Calculated properties

| Crystal | Symmetry | Method | Result |
|---|---|---|---|
| Ir2GaAl | P4/mmm | BEEF-vdW | unit cell volume 56.32 Å³; number of formula units Z 1; volume per atom 14.08 Å³ |
| YLu3Cu4C4 | Amm2 | r²SCAN | unit cell volume 360.9 Å³; number of atoms in the cell 24 |
| MoIrCuAl5 | P3m1 | TM | unit-cell volume 119.8 Å³; number of atoms in the cell 8 |
| Ca3Sn2PbTe6 | C2/m | PBEsol | cell volume V (24 atoms) 760.5 Å³ |